AgCu2Ga (P-6m2) by LDA → cell volume V (Z = 1) 52.83 Å³, volume per atom 13.21 Å³